Simulation summary

[r²SCAN] SrCaPd2Al4 (Amm2, no. 38): states at the Fermi level per eV per atom of its element (Sr 4d) = 0.45, states at the Fermi level per eV per atom of its element (Ca 3d) = 0.35, states at the Fermi level per eV per atom of its element (Pd 4d) = 0.13, states at the Fermi level per eV per atom of its element (Al 3p) = 0.43
[MGGAC] Ga2Se2Te (R-3m, no. 166), +0.5% biaxial strain in the (0001) plane: density of states within about 0.2 eV of the Fermi level = 0.224 states/eV per atom